## lead sulfate (PbSO4) (Pmn2_1)
HSE06 hybrid DFT results
calculated bandgap energy: 5.92 eV

## gallium aluminum oxide GaAlO3 (Cm), (001) in-plane biaxial strain of +2.25%, no out-of-plane cell relaxation
DFT (PBEsol) results
conduction-band effective mass: 0.30 m₀

## Ti-Mo-Ir compound Ti6MoIr (I4/mmm)
r2SCAN meta-GGA results
crystallographic density Dx: 7.48 g/cm^3
decomposition energy ΔEd (compound minus competing phases): 40 meV atom⁻¹
E_coh per atom: 5.41 eV/atom
DOS at EF: 1.04 per eV per atom

## Zn2SSe (P3m1), (0001) biaxial strain, ε = -1.5%
HSE06@PBE results
calculated direct band gap: 2.635 eV

## GaBPSb (P3m1)
DFT (PBEsol) results
remark: doubtful
static k value: 12.2

## γ-titanium aluminide (P4/mmm), (001) biaxial strain, ε = -3%
optB88-vdW results
D(E) averaged from about 0.2 eV below to about 0.2 eV above EF: 0.923 states/eV per atom
mean Fermi velocity ⟨vF⟩: 3.715 10⁵ m/s
free-carrier plasma energy averaged over all directions: 5.147 eV
ωp (basal plane): 5.293 eV
intraband plasma energy for polarisation parallel to the c axis: 4.841 eV
bulk resistivity × MFP, directional mean: 8.204 10⁻¹⁶ Ω m²

## Ra-Ga compound RaGa2 (P6/mmm)
r2SCAN meta-GGA results
phonon-limited resistivity along the most conductive direction at 300 K: 87.93 μΩ-cm
ρ_max/ρ_min over crystal directions: 1.58
phonon-limited resistivity at 77 K from the Ziman formula (r2SCAN): 20.28 μΩ-cm
temperature coefficient of resistivity (TCR) due to electron-phonon scattering at 300 K, calculated with r2SCAN: 0.35 % per K
τ_Drude (300 K, r2SCAN): 6.9 fs
ħω_p (r²SCAN): 2.66 eV

## Au-Cu-Sn compound Au5CuSn6 (C2/m), (100)-oriented surface, t_film = 19.8 Å
r2SCAN meta-GGA results
calculated bandgap energy: 0.00 eV

## Fe2O2(CO3) (Cc)
DFT (PBE) results
crystallographic density Dx: 3.65 g/cm^3
decomposition energy ΔEd (compound minus competing phases): 52 meV atom⁻¹
E_coh per atom: 5.42 eV/atom

## uranium beryllium silicide U4BeSi3 (Pm)
r2SCAN meta-GGA results
crystallographic density Dx: 11.84 g/cm^3
E_coh per atom: 5.23 eV/atom
DOS at EF: 0.93 per eV per atom

## alpha-ZrNI (Pmmn)
r2SCAN meta-GGA results
remark: or more
maximum directional electron effective mass: 50 m₀

## Lu-Pd-Sn compound LuPdSn (P-62m)
r2SCAN meta-GGA results
formation enthalpy: -0.92 eV/atom